WMn11P23N (P1, #1) by r²SCAN (remark: the magnetic order is undecided) -> total spin moment per formula unit 1.84 μB
triclinic tungsten trioxide by r²SCAN -> total spin moment per formula unit 0.00 μB
Pa3Rh3Sb4 (I-43d, #220) by r2SCAN+rVV10 -> total spin moment per formula unit 0.00 μB
Ra2PtAu (Amm2, #38) by r²SCAN -> total spin moment per formula unit 0.00 μB
GeCr2O4 (I212121) by PBE+U -> total spin moment per formula unit 0.00 μB
Fe2Pt3Ni2 (Cm) by PBEsol (remark: another spin order may be lower) -> total spin moment per formula unit 7.99 μB
potassium germanium chloride (P2_1/m, #11) by r2SCAN+rVV10 -> total spin moment per formula unit 0.00 μB
In31CrO32 (I4mm, #107) by r²SCAN (remark: the magnetic order is undecided) -> total spin moment per formula unit 3.00 μB
neodymium chromate(V) (I4_1/amd, #141) by r²SCAN (remark: 4f moments left out; the magnetic order is undecided) -> total spin moment per formula unit 1.00 μB
Li2YScO4 (Pmc21) by r²SCAN -> total spin moment per formula unit 0.00 μB
Mn2GaAl(AsO4)4 (C2) by r2SCANh (remark: the magnetic order is undecided) -> total spin moment per formula unit 8.00 μB
SnV6O12 (R-3, #148) by r2SCAN+U (remark: the magnetic order is undecided) -> total spin moment per formula unit 10.00 μB